DFT results

## AuBe5-type ZrNi5 (space group F-43m)
r²SCANh results
unit cell volume (24 atoms): 294.2 Å³